At the r²SCAN level, CsCl-type FeSi shows a T_c using a Morel–Anderson pseudopotential μ* of 0.10 of 0.00 K and a T_c using a Morel–Anderson pseudopotential μ* of 0.16 of 0.00 K. According to r²SCAN, Heusler YCu2In in Fm-3m has a T_c using a Morel–Anderson pseudopotential μ* of 0.10 of 0.24 K and a T_c using a Morel–Anderson pseudopotential μ* of 0.16 of 0.00 K. According to r²SCAN, intermetallic Ta8W in I4/mmm has a T_c using a Morel–Anderson pseudopotential μ* of 0.10 of 7.2 K and a T_c using a Morel–Anderson pseudopotential μ* of 0.16 of 4.2 K. According to r²SCAN, Pd5AlSi in P4/mmm has a T_c using a Morel–Anderson pseudopotential μ* of 0.10 of 0.00 K and a T_c using a Morel–Anderson pseudopotential μ* of 0.16 of 0.00 K. According to r²SCAN, the niobium nickel phosphide NbNiP2 in Pnma has a T_c using a Morel–Anderson pseudopotential μ* of 0.10 of 0.00 K and a T_c using a Morel–Anderson pseudopotential μ* of 0.16 of 0.00 K. At the PBEsol level, the palladium selenide Pd7Se2 in P21/c shows a T_c using a Morel–Anderson pseudopotential μ* of 0.10 of 0.43 K and a T_c using a Morel–Anderson pseudopotential μ* of 0.16 of 0.00 K. At the r²SCAN level, Ti4ON3 in Pm-3m shows a T_c using a Morel–Anderson pseudopotential μ* of 0.10 of 26 K and a T_c using a Morel–Anderson pseudopotential μ* of 0.16 of 19 K. According to r²SCAN, the scandium ruthenium carbide ScRu3C in Pm-3m has a T_c using a Morel–Anderson pseudopotential μ* of 0.10 of 0.00 K and a T_c using a Morel–Anderson pseudopotential μ* of 0.16 of 0.00 K. According to PBEsol, NbSe3 in P21/m has a T_c using a Morel–Anderson pseudopotential μ* of 0.10 of 1.1 K and a T_c using a Morel–Anderson pseudopotential μ* of 0.16 of 0.28 K. According to r²SCAN, intermetallic ZrCu4Zn in F-43m has a T_c using a Morel–Anderson pseudopotential μ* of 0.10 of 0.00 K and a T_c using a Morel–Anderson pseudopotential μ* of 0.16 of 0.00 K.